DFT results

| Crystal | Space group | Functional | Result |
|---|---|---|---|
| orthorhombic Al10Fe2La | Cmcm | DFT (r2SCAN) | volume of the unit cell 828.9 Å³; number of formula units Z 4; volume per atom 15.94 Å³ |
| CrB-type calcium monosilicide | Cmcm | DFT (PBE) | volume of the unit cell 189.5 Å³; number of atoms in the cell 8 |
| Ni2AgSi | P4/mmm | DFT (r2SCAN) | volume of the unit cell (4 atoms) 49.10 Å³ |
| NaHTeO4 | P21/c | DFT (r2SCAN) | volume of the unit cell (Z = 4) 375.3 Å³ |